SrNiSn [C2/m, no. 12] / DFT (r2SCAN) / unit-cell volume: 302.0 Å³ / number of formula units Z: 4 / volume per atom: 25.16 Å³
Dy2CF2 [R-3m, no. 166] / r²SCAN+rVV10 / unit-cell volume (hexagonal axes): 232.1 Å³ / number of atoms in the cell: 15
wurtzite ZnSe [P63mc] / DFT (LDA) / unit-cell volume: 89.23 Å³ / number of atoms in the cell: 4
B4As3P [P-43m, no. 215] / SCAN+rVV10 / unit-cell volume (Z = 1): 104.4 Å³
K2PdV2O7 [C2/c] / r²SCAN+rVV10 / unit-cell volume (Z = 4): 737.3 Å³
Tl2FeIF4 [P4/mmm, no. 123] / DFT (r2SCAN) / unit-cell volume: 164.2 Å³ / number of formula units Z: 1
potassium chromium(III) sulfate [C2/m, no. 12] / r²SCAN+U / unit-cell volume: 323.3 Å³ / number of formula units Z: 2
NbWVC3 [Cm, no. 8] / r²SCAN+SOC / unit-cell volume: 125.6 Å³ / number of formula units Z: 2
Hf4SnC2As [P-6m2, no. 187] / DFT (LDA) / unit-cell volume (Z = 1): 127.1 Å³
ZnPd2SiO5 [P2221, no. 17] / DFT (r2SCAN) / unit-cell volume: 884.2 Å³ / number of atoms in the cell: 72 / volume per atom: 12.28 Å³
BaPdAl2O5 [P21/c, no. 14] / DFT (r2SCAN) / unit-cell volume (Z = 4): 557.3 Å³ / volume per atom: 15.48 Å³
wolfram / DFT-PBEsol / unit-cell volume (2 atoms): 31.36 Å³